DFT results

a-Nb2O5–La2O3–Al2O3 (50 mol% Nb2O5, 27 mol% La2O3, 23 mol% Al2O3) | r2SCAN+rVV10 (remark: a learned potential made the glass; this method failed its lab check; its conductivities tend to be low) | Allen–Feldman thermal conductivity κ_AF at T = 600 K: 0.911 W m-1 K-1
a-Ge21Sb29S50 (at.%) | r2SCAN+rVV10 (remark: a learned potential made the glass; this method failed its lab check; its conductivities tend to be low) | Allen–Feldman thermal conductivity κ_AF at T = 100 K: 0.144 W m-1 K-1 | Allen–Feldman thermal conductivity κ_AF at T = 150 K: 0.158 W m-1 K-1 | Allen–Feldman thermal conductivity κ_AF at T = 200 K: 0.164 W m-1 K-1 | Allen–Feldman thermal conductivity κ_AF at T = 250 K: 0.168 W m-1 K-1 | Allen–Feldman thermal conductivity κ_AF at T = 400 K: 0.172 W m-1 K-1 | Allen–Feldman thermal conductivity κ_AF at T = 500 K: 0.173 W m-1 K-1
amorphous Al₀.₈₉Si₀.₁₁O₀.₇₄₅N₀.₅₄ | r2SCAN+rVV10 (remark: a learned potential made the glass; this method failed its lab check; its conductivities tend to be low) | Allen–Feldman thermal conductivity κ_AF at T = 100 K: 0.557 W m-1 K-1 | Allen–Feldman thermal conductivity κ_AF at T = 150 K: 0.897 W m-1 K-1 | Allen–Feldman thermal conductivity κ_AF at T = 200 K: 1.16 W m-1 K-1 | Allen–Feldman thermal conductivity κ_AF at T = 250 K: 1.35 W m-1 K-1 | Allen–Feldman thermal conductivity κ_AF at T = 400 K: 1.67 W m-1 K-1 | Allen–Feldman thermal conductivity κ_AF at T = 500 K: 1.78 W m-1 K-1
amorphous Ti47Si31Nb22 oxide | r2SCAN+rVV10 (remark: a learned potential made the glass; this method failed its lab check; its conductivities tend to be low) | Allen–Feldman thermal conductivity κ_AF at T = 100 K: 0.441 W m-1 K-1 | Allen–Feldman thermal conductivity κ_AF at T = 150 K: 0.612 W m-1 K-1 | Allen–Feldman thermal conductivity κ_AF at T = 200 K: 0.735 W m-1 K-1 | Allen–Feldman thermal conductivity κ_AF at T = 250 K: 0.826 W m-1 K-1 | Allen–Feldman thermal conductivity κ_AF at T = 400 K: 0.988 W m-1 K-1 | Allen–Feldman thermal conductivity κ_AF at T = 500 K: 1.04 W m-1 K-1
a-Ge29Sb19Te23Se29 (at.%) | r2SCAN+rVV10 (remark: a learned potential made the glass; this method failed its lab check; its conductivities tend to be low) | Allen–Feldman thermal conductivity κ_AF at T = 600 K: 0.159 W m-1 K-1
a-Al2O3–BaO–HfO2 (29.9 mol% Al2O3, 49.4 mol% BaO, 20.8 mol% HfO2) | r2SCAN+rVV10 (remark: a learned potential made the glass; this method failed its lab check; its conductivities tend to be low) | Allen–Feldman thermal conductivity κ_AF at T = 100 K: 0.310 W m-1 K-1 | Allen–Feldman thermal conductivity κ_AF at T = 150 K: 0.412 W m-1 K-1 | Allen–Feldman thermal conductivity κ_AF at T = 200 K: 0.483 W m-1 K-1 | Allen–Feldman thermal conductivity κ_AF at T = 250 K: 0.533 W m-1 K-1 | Allen–Feldman thermal conductivity κ_AF at T = 400 K: 0.616 W m-1 K-1 | Allen–Feldman thermal conductivity κ_AF at T = 500 K: 0.642 W m-1 K-1
a-ZrO2–La2O3 (94.7 mol% ZrO2, 5.3 mol% La2O3) | r2SCAN+rVV10 (remark: a learned potential made the glass; this method failed its lab check; its conductivities tend to be low) | Allen–Feldman thermal conductivity κ_AF at T = 100 K: 0.487 W m-1 K-1 | Allen–Feldman thermal conductivity κ_AF at T = 150 K: 0.697 W m-1 K-1 | Allen–Feldman thermal conductivity κ_AF at T = 200 K: 0.844 W m-1 K-1 | Allen–Feldman thermal conductivity κ_AF at T = 250 K: 0.946 W m-1 K-1 | Allen–Feldman thermal conductivity κ_AF at T = 400 K: 1.10 W m-1 K-1 | Allen–Feldman thermal conductivity κ_AF at T = 500 K: 1.15 W m-1 K-1
amorphous Si₀.₆₆Zr₀.₂₂Al₀.₁₂O₀.₄₉₆N₀.₉₆₃ | r2SCAN+rVV10 (remark: a learned potential made the glass; this method failed its lab check; its conductivities tend to be low) | Allen–Feldman thermal conductivity κ_AF at T = 600 K: 1.26 W m-1 K-1
amorphous C46Si24H19N11 at 2.777 g/cm³ | r2SCAN+rVV10 (remark: a learned potential made the glass; this method failed its lab check; its conductivities tend to be low) | Allen–Feldman thermal conductivity κ_AF at T = 100 K: 0.460 W m-1 K-1 | Allen–Feldman thermal conductivity κ_AF at T = 150 K: 0.749 W m-1 K-1 | Allen–Feldman thermal conductivity κ_AF at T = 200 K: 0.970 W m-1 K-1 | Allen–Feldman thermal conductivity κ_AF at T = 250 K: 1.13 W m-1 K-1 | Allen–Feldman thermal conductivity κ_AF at T = 400 K: 1.41 W m-1 K-1 | Allen–Feldman thermal conductivity κ_AF at T = 500 K: 1.50 W m-1 K-1